rigid-ion Morse (force field) run on cubic TiBaO₃ finished: cell volume V (Z = 1) = 64.12 Å³
r²SCAN run on RbSr2AtO6 in R-3 finished: unit cell volume (hexagonal axes, Z = 3) = 531.3 Å³
r²SCAN run on CaGaN in P4/nmm finished: unit cell volume (Z = 2) = 95.22 Å³
r²SCAN run on orthorhombic Ga₂Ru₅Hf₂ in Cmcm finished: volume of the unit cell = 540.0 Å³, number of atoms in the cell = 36
HSE run on CePt4In in F-43m finished: volume of the conventional unit cell (24 atoms) = 435.9 Å³, volume per atom = 18.16 Å³
CHGNet 0.3.0 (machine-learned potential) run on Na3MoO3F3 in R3 finished: conventional cell volume (hexagonal axes, 30 atoms) = 419.1 Å³, volume per atom = 13.97 Å³
r²SCAN run on tetragonal Ni₄FeMn₃ in I4/mmm finished: volume of the unit cell (16 atoms) = 194.7 Å³
MACE-MPA-0+D3(BJ) (machine-learned potential) run on orthorhombic InSc₃N₄ in Cmmm finished: volume of the conventional unit cell = 183.4 Å³, number of atoms in the cell = 16
GGA-PBEsol run on cubic GeTe in Fm3̄m finished: volume of the unit cell (8 atoms) = 204.8 Å³
HISS run on Pd4SnBi in F-43m finished: unit cell volume (Z = 4) = 438.6 Å³
r²SCAN run on orthorhombic In₂CuGeO₆ in Pmmn finished: unit-cell volume (Z = 2) = 229.2 Å³
LDA run on monoclinic YLi₂SbTe₂Se₂ in P2/m finished: unit cell volume = 194.8 Å³, number of atoms in the cell = 8
PET-MAD-S 1.6 (machine-learned potential) run on hexagonal In₃PdRh₂Y₃ in P6̄2m finished: conventional cell volume = 190.8 Å³, number of formula units Z = 1
GGA-PBEsol run on tetragonal VTaSe₅ in I4mm finished: conventional cell volume = 505.7 Å³, number of atoms in the cell = 14
GGA-PBEsol run on Ga3BP4 in R3m finished: cell volume (hexagonal axes) = 430.2 Å³, number of atoms in the cell = 24, volume per atom = 17.93 Å³
PET-OMAD-S (machine-learned potential) run on anatase-type SnO₂ in I4₁/amd finished: unit-cell volume (Z = 4) = 164.7 Å³